DFT results

Sb4SiTe7 (P-3m1) by r2SCAN+rVV10 shifted to the HSE06 gap => calculated onset above band gap 0.07 eV, onset of direct absorption at 10 per μm 0.96 eV, direct absorption at 589 nm 110 per μm, efficiency of an ideal solar cell 0.5 μm thick by direct absorption 12.2 %
Cs2U2S5 (Cmce) by r2SCAN+rVV10 shifted to the HSE06 gap => calculated onset above band gap 0.13 eV, onset of direct absorption at 10 per μm 2.16 eV, direct absorption at 589 nm 0.71 per μm, efficiency of an ideal solar cell 0.5 μm thick by direct absorption 19.1 %
Cs3TlV2Cl9 (C2/m) by r2SCAN+U+rVV10 shifted to the HSE06 gap => calculated onset above band gap 0.00 eV, onset of direct absorption at 10 per μm 0.76 eV
Tl3AsSe3 (R3m) by r2SCAN+rVV10 shifted to the HSE06 gap => calculated onset above band gap 0.29 eV, onset of direct absorption at 10 per μm 2.09 eV, direct absorption at 589 nm 10 per μm, efficiency of an ideal solar cell 0.5 μm thick by direct absorption 26.2 %
Sr2Bi2Se5 (P-3m1) by r2SCAN+rVV10 shifted to the HSE06 gap => calculated onset above band gap 0.61 eV, onset of direct absorption at 10 per μm 2.37 eV, direct absorption at 589 nm 2.6 per μm, efficiency of an ideal solar cell 0.5 μm thick by direct absorption 20.1 %
K7O2ICl2 (I4/mmm) by r2SCAN+rVV10 shifted to the HSE06 gap => calculated onset above band gap 0.21 eV, onset of direct absorption at 10 per μm 5.55 eV, direct absorption at 589 nm 0.00 per μm, efficiency of an ideal solar cell 0.5 μm thick by direct absorption 14.1 %
LiBiSeS (R3m) by r2SCAN shifted to the HSE06 gap => calculated onset above band gap 0.44 eV, onset of direct absorption at 10 per μm 2.72 eV, direct absorption at 589 nm 0.67 per μm, efficiency of an ideal solar cell 0.5 μm thick by direct absorption 17.3 %
CoAlTeO6 (C2/c) by r2SCAN+U shifted to the HSE06 gap => calculated onset above band gap 0.08 eV, onset of direct absorption at 10 per μm 2.49 eV, direct absorption at 589 nm 0.00 per μm, efficiency of an ideal solar cell 0.5 μm thick by direct absorption 14.6 %
Li2AgPaSe4 (P2/m) by r2SCAN shifted to the HSE06 gap => calculated onset above band gap 0.36 eV, onset of direct absorption at 10 per μm 1.76 eV, direct absorption at 589 nm 18 per μm, efficiency of an ideal solar cell 0.5 μm thick by direct absorption 26.4 %
TlCuVCl5 (C2/c) by r2SCAN+U+rVV10 shifted to the HSE06 gap => calculated onset above band gap 0.02 eV, onset of direct absorption at 10 per μm 1.85 eV, direct absorption at 589 nm 43 per μm, efficiency of an ideal solar cell 0.5 μm thick by direct absorption 26.6 %
AgBiBr4 (P2/m) by r2SCAN+rVV10 shifted to the HSE06 gap => calculated onset above band gap 0.63 eV, onset of direct absorption at 10 per μm 3.77 eV, direct absorption at 589 nm 0.00 per μm, efficiency of an ideal solar cell 0.5 μm thick by direct absorption 6.2 %
Cr2VO5 (I41/amd) by r2SCAN+U shifted to the HSE06 gap => calculated onset above band gap 0.36 eV, onset of direct absorption at 10 per μm 2.87 eV, direct absorption at 589 nm 0.00 per μm, efficiency of an ideal solar cell 0.5 μm thick by direct absorption 6.1 %